Simulation summary

Compound & Space group & Functional & Result \\
\hline
VFePt14 & P4/mmm & r²SCAN & energy above hull (E_hull) 25 meV per atom; E_coh 5.78 eV atom⁻¹; density of states at the Fermi level 1.06 per eV per atom; γ_bare 39.8 mJ/(mol K²); mass per unit volume 19.66 g/cm^3; formation energy per atom including spin-orbit coupling -0.213 eV atom⁻¹ \\
MgRhAuZn & F-43m, No. 216 & r²SCAN & energy above hull (E_hull) 68 meV per atom; E_coh 3.47 eV atom⁻¹; density of states at the Fermi level 0.54 per eV per atom; γ_bare 5.12 mJ/(mol K²); mass per unit volume 10.84 g/cm^3; formation energy per atom including spin-orbit coupling -0.464 eV atom⁻¹ \\
Heusler Co2HfGa & - & r²SCAN & energy above hull (E_hull) 0.0 meV per atom; E_coh 5.12 eV atom⁻¹; density of states at the Fermi level 0.24 per eV per atom; γ_bare 2.28 mJ/(mol K²); mass per unit volume 11.14 g/cm^3; formation energy per atom including spin-orbit coupling -0.460 eV atom⁻¹ \\
Eu2TbPuO6 & C2/m, No. 12 & r²SCAN & energy above hull (E_hull) 65 meV per atom; density of states at the Fermi level 0.92 per eV per atom; γ_bare 21.6 mJ/(mol K²); mass per unit volume 8.70 g/cm^3 \\
SrCuCrTe3 & Cmcm, No. 63 & r²SCAN+rVV10 & energy above hull (E_hull) 86 meV per atom; E_coh 3.71 eV atom⁻¹; density of states at the Fermi level 0.17 per eV per atom; γ_bare 2.40 mJ/(mol K²); mass per unit volume 6.29 g/cm^3; formation energy per atom including spin-orbit coupling -0.817 eV atom⁻¹ \\
LiSrSi2 & Pnma, No. 62 & r²SCAN & energy above hull (E_hull) 0.0 meV per atom; E_coh 3.65 eV atom⁻¹; density of states at the Fermi level 0.22 per eV per atom; γ_bare 2.08 mJ/(mol K²); mass per unit volume 2.81 g/cm^3 \\
La5Te4S & I4/mmm & r²SCAN+rVV10 & energy above hull (E_hull) 47 meV per atom; E_coh 5.34 eV atom⁻¹; density of states at the Fermi level 0.58 per eV per atom; γ_bare 13.7 mJ/(mol K²); mass per unit volume 6.40 g/cm^3; formation energy per atom including spin-orbit coupling -1.915 eV atom⁻¹ \\
HfZn22 & Fd-3m & r²SCAN & energy above hull (E_hull) 2 meV per atom; E_coh 1.74 eV atom⁻¹; density of states at the Fermi level 0.15 per eV per atom; γ_bare 8.3 mJ/(mol K²); mass per unit volume 8.01 g/cm^3; formation energy per atom including spin-orbit coupling -0.057 eV atom⁻¹ \\
Hg2RhV2S6 & C2/m & r²SCAN+rVV10 & energy above hull (E_hull) 122 meV per atom; E_coh 3.91 eV atom⁻¹; density of states at the Fermi level 0.33 per eV per atom; γ_bare 8.6 mJ/(mol K²); mass per unit volume 5.54 g/cm^3; formation energy per atom including spin-orbit coupling -0.661 eV atom⁻¹ \\
SrMg9Pt2 & I4_1/amd, No. 141 & r²SCAN & energy above hull (E_hull) 39 meV per atom; E_coh 2.78 eV atom⁻¹; density of states at the Fermi level 0.60 per eV per atom; γ_bare 16.9 mJ/(mol K²); mass per unit volume 4.41 g/cm^3; formation energy per atom including spin-orbit coupling -0.395 eV atom⁻¹ \\
ScNi4P3 & P4/mmm & r²SCAN & energy above hull (E_hull) 22 meV per atom; E_coh 4.93 eV atom⁻¹; density of states at the Fermi level 0.55 per eV per atom; γ_bare 10.32 mJ/(mol K²); mass per unit volume 6.21 g/cm^3 \\
MoPt6Cu & P4/mmm, No. 123 & r²SCAN & energy above hull (E_hull) 19 meV per atom; E_coh 5.70 eV atom⁻¹; density of states at the Fermi level 0.75 per eV per atom; γ_bare 14.16 mJ/(mol K²); mass per unit volume 18.65 g/cm^3; formation energy per atom including spin-orbit coupling -0.230 eV atom⁻¹ \\
Y3Pt2Al3 & Pnma, No. 62 & r²SCAN & energy above hull (E_hull) 59 meV per atom; E_coh 5.30 eV atom⁻¹; density of states at the Fermi level 0.74 per eV per atom; γ_bare 13.92 mJ/(mol K²); mass per unit volume 7.19 g/cm^3; formation energy per atom including spin-orbit coupling -0.989 eV atom⁻¹ \\
FeSiP6 & C2/m, No. 12 & r²SCAN & energy above hull (E_hull) 53 meV per atom; E_coh 3.93 eV atom⁻¹; density of states at the Fermi level 0.02 per eV per atom; γ_bare 0.48 mJ/(mol K²); mass per unit volume 3.64 g/cm^3 \\
YIrPtGe2 & P4/nmm, No. 129 & r²SCAN & energy above hull (E_hull) 51 meV per atom; E_coh 5.80 eV atom⁻¹; density of states at the Fermi level 0.45 per eV per atom; γ_bare 5.35 mJ/(mol K²); mass per unit volume 11.37 g/cm^3; formation energy per atom including spin-orbit coupling -0.850 eV atom⁻¹ \\
Pd9Au2Bi & P4/mmm, No. 123 & r²SCAN & energy above hull (E_hull) 14 meV per atom; E_coh 3.96 eV atom⁻¹; density of states at the Fermi level 0.75 per eV per atom; γ_bare 21.2 mJ/(mol K²); mass per unit volume 13.45 g/cm^3; formation energy per atom including spin-orbit coupling -0.113 eV atom⁻¹ \\
YSc2Zr2 & P4/mbm & r²SCAN & energy above hull (E_hull) 106 meV per atom; E_coh 4.61 eV atom⁻¹; density of states at the Fermi level 0.88 per eV per atom; γ_bare 10.35 mJ/(mol K²); mass per unit volume 4.65 g/cm^3 \\
La4IrPS2 & P2/m & r²SCAN+rVV10 & energy above hull (E_hull) 68 meV per atom; E_coh 6.12 eV atom⁻¹; density of states at the Fermi level 0.75 per eV per atom; γ_bare 14.16 mJ/(mol K²); mass per unit volume 6.61 g/cm^3; formation energy per atom including spin-orbit coupling -1.832 eV atom⁻¹ \\
CaScCo4 & F-43m, No. 216 & r²SCAN & energy above hull (E_hull) 127 meV per atom; E_coh 4.18 eV atom⁻¹; density of states at the Fermi level 1.18 per eV per atom; γ_bare 16.62 mJ/(mol K²); mass per unit volume 6.09 g/cm^3 \\
CoRh5Ir6 & Immm, No. 71 & r²SCAN & energy above hull (E_hull) 32 meV per atom; E_coh 6.22 eV atom⁻¹; density of states at the Fermi level 1.03 per eV per atom; γ_bare 29.2 mJ/(mol K²); mass per unit volume 17.35 g/cm^3; formation energy per atom including spin-orbit coupling -0.010 eV atom⁻¹ \\
ZrNiGa5 & P4/mmm, No. 123 & r²SCAN & energy above hull (E_hull) 38 meV per atom; E_coh 3.93 eV atom⁻¹; density of states at the Fermi level 0.34 per eV per atom; γ_bare 5.60 mJ/(mol K²); mass per unit volume 7.36 g/cm^3 \\
MgFe4Rh5 & P4/mmm & r²SCAN & energy above hull (E_hull) 5 meV per atom; E_coh 5.08 eV atom⁻¹; density of states at the Fermi level 0.44 per eV per atom; γ_bare 10.3 mJ/(mol K²); mass per unit volume 9.24 g/cm^3 \\
CuAg14Zn & Amm2, No. 38 & r²SCAN & energy above hull (E_hull) 37 meV per atom; E_coh 2.82 eV atom⁻¹; density of states at the Fermi level 0.29 per eV per atom; γ_bare 10.9 mJ/(mol K²); mass per unit volume 10.15 g/cm^3 \\
BaAuInSn2 & I4mm, No. 107 & r²SCAN & energy above hull (E_hull) 9 meV per atom; E_coh 3.46 eV atom⁻¹; density of states at the Fermi level 0.35 per eV per atom; γ_bare 4.05 mJ/(mol K²); mass per unit volume 8.04 g/cm^3; formation energy per atom including spin-orbit coupling -0.592 eV atom⁻¹ \\